Computed values

Calculations on La3PdGe2 [Pnma] with r2SCAN yield a density of electronic states at ε_F of 0.37 per eV per atom. Calculations on Y3Ru2Si4 [C2/m] with r2SCAN yield a density of electronic states at ε_F of 0.43 per eV per atom. With r2SCAN, we obtain for CaNiAl [Pbcm] a density of electronic states at ε_F of 0.43 per eV per atom. Calculations on FeCo6Al5 [Cmmm] with r2SCAN yield a density of electronic states at ε_F of 0.31 per eV per atom.